According to DFT (r2SCAN), a neutral O monovacancy (VO) in Ag<sub>5</sub>Ga<sub>6</sub>O<sub>12</sub> (Pmmn) has a change of the net moment by a vacancy of 0.00 μB.